First-principles data

| formula | space group | method | result |
|---|---|---|---|
| AuNiAg2 | P4/mmm, no. 123 | HSE06 | unit cell volume 63.02 Å³; number of formula units Z 1 |
| Cr3V9B8 | P2/m, no. 10 | r²SCAN | unit cell volume (20 atoms) 190.2 Å³; volume per atom 9.510 Å³ |
| TeAsBr | P3m1, no. 156 | r²SCAN+rVV10 | unit cell volume (Z = 1) 86.22 Å³; volume per atom 28.74 Å³ |
| MnSrSi | P4/nmm, no. 129 | SevenNet-0 (machine-learned potential) | unit cell volume (Z = 2) 154.2 Å³ |
| Cd2CaSb2 | P-3m1, no. 164 | PBEsol | unit cell volume 139.6 Å³; number of atoms in the cell 5 |
| Pb2OF2 | P42/nmc, no. 137 | r²SCAN+rVV10 | unit cell volume (Z = 4) 372.6 Å³ |
| BiVO8Se2 | P21/c, no. 14 | PBE0 | unit cell volume (Z = 8) 1380 Å³ |
| ClF3 | P-1, no. 2 | r²SCAN+rVV10 | unit cell volume (Z = 2) 113.4 Å³; volume per atom 14.17 Å³ |